Calculated properties

Formula, Symmetry, Method, Result
Pd-Zn compound PdZn3, "Cmcm, no. 63", r²SCAN+SOC, unit-cell volume 223.5 Å³; number of formula units Z 4; volume per atom 13.97 Å³
Mg-Pt-Bi compound Mg4PtBi, "C2/c, no. 15", r²SCAN, unit-cell volume (Z = 4) 553.9 Å³; volume per atom 23.08 Å³
magnesium tin telluride MgSn4Te5, "R-3m, no. 166", r²SCAN+rVV10, conventional cell volume (hexagonal axes) 921.3 Å³; number of atoms in the cell 30
rubidium iridium sulfide RbIrS2, "R-3m, no. 166", r²SCAN, "unit cell volume (hexagonal axes, 12 atoms) 253.0 Å³"
LiNbRhTl, F-43m, r²SCAN, unit cell volume 256.8 Å³; number of atoms in the cell 16
Cr-Mn-Co compound Cr2MnCo5, "I4/mmm, no. 139", r²SCAN, volume of the unit cell 189.3 Å³; number of atoms in the cell 16; volume per atom 11.83 Å³
Rb2TeBr6, "I4/m, no. 87", GGA-PBEsol, unit cell volume 616.8 Å³; number of atoms in the cell 18; volume per atom 34.27 Å³
ordered Ga0.2Al0.8P, "Cm, no. 8", r²SCAN, unit cell volume 408.9 Å³; number of atoms in the cell 20